Computed values

orthorhombic InVO4, F_O, 8f lattice site located at 0, 0.25, 0.05
functional: HSE06
(+1/0) thermodynamic transition level above the valence band edge: 2.80 eV
(+1/0) thermodynamic transition level below the conduction band edge: 1.91 eV
(0/−1) thermodynamic transition level above the valence band edge: 4.61 eV
(0/−1) thermodynamic transition level below the conduction band edge: 0.11 eV

Mg2Pt3O8 in C2/m, Pt vacancy, site 2a at 0 0 0
functional: HSE06
remark: further charges may be stable
(−3/−4) thermodynamic transition level above the valence band edge: 2.74 eV
(−3/−4) thermodynamic transition level below the conduction band edge: 0.30 eV

pyrochlore La2Hf2O7, Nb_Hf
functional: DD-RSH-CAM
(+1/0) thermodynamic transition level above the valence band edge: 4.72 eV
(+1/0) thermodynamic transition level below the conduction band edge: 2.48 eV
(−2/−3) thermodynamic transition level above the valence band edge: 6.33 eV

monoclinic SrAl4O7 in C2/c, monoclinic, O_i
functional: DD-RSH-CAM
remark: further charges may be stable
(0/−1) thermodynamic transition level above the valence band edge: 4.30 eV
(0/−1) thermodynamic transition level below the conduction band edge: 3.75 eV
(−1/−2) thermodynamic transition level above the valence band edge: 4.48 eV
(−1/−2) thermodynamic transition level below the conduction band edge: 3.57 eV

monoclinic RbLaW2O8 in C2/m, monoclinic, Zr_La
functional: HSE06
remark: further charges may be stable
(+1/−1) thermodynamic transition level above the valence band edge: 4.41 eV
(+1/−1) thermodynamic transition level below the conduction band edge: 0.79 eV
(−1/−3) thermodynamic transition level above the valence band edge: 4.50 eV
(−1/−3) thermodynamic transition level below the conduction band edge: 0.70 eV

monoclinic KCu3Te2 in C2/m, monoclinic, Sb_Te, 4i position, fractional coordinates 0.2, 0, 0.7
functional: r2SCAN with HSE06 band edges
(0/−1) thermodynamic transition level above the valence band edge: 0.03 eV
(0/−1) thermodynamic transition level below the conduction band edge: 1.33 eV

zinc-blende InAs, Br on As's site
functional: r2SCAN+rVV10 with HSE06 band edges
(+2/+1) thermodynamic transition level above the valence band edge: 0.41 eV
(+2/+1) thermodynamic transition level below the conduction band edge: 0.01 eV
(+1/0) thermodynamic transition level above the valence band edge: 0.42 eV
(+1/0) thermodynamic transition level below the conduction band edge: 0.00 eV

orthorhombic YAlO3 in Pnma, orthorhombic, Zr_Y
functional: HSE06
(+1/0) thermodynamic transition level above the valence band edge: 5.47 eV
(+1/0) thermodynamic transition level below the conduction band edge: 1.96 eV
(0/−1) thermodynamic transition level above the valence band edge: 6.43 eV
(0/−1) thermodynamic transition level below the conduction band edge: 1.00 eV
(−1/−2) thermodynamic transition level above the valence band edge: 7.23 eV
(−1/−2) thermodynamic transition level below the conduction band edge: 0.20 eV

triclinic ScPSe3S in P-1, triclinic, Cr_Sc
functional: HSE06
(+1/0) thermodynamic transition level above the valence band edge: 0.09 eV
(+1/0) thermodynamic transition level below the conduction band edge: 1.91 eV

trigonal MgCdTe2 in P3m1, trigonal, In_Cd
functional: DD-RSH-CAM
remark: further charges may be stable
(+1/−1) thermodynamic transition level above the valence band edge: 2.33 eV
(+1/−1) thermodynamic transition level below the conduction band edge: 0.46 eV

LaBiCu2O2Se2 in P4mm, Mg on La's site
functional: HSE06
(0/−1) thermodynamic transition level above the valence band edge: 0.01 eV
(0/−1) thermodynamic transition level below the conduction band edge: 1.00 eV

β-InSe, Sb_Se
functional: DD-RSH-CAM
(0/−1) thermodynamic transition level above the valence band edge: 0.52 eV
(0/−1) thermodynamic transition level below the conduction band edge: 1.01 eV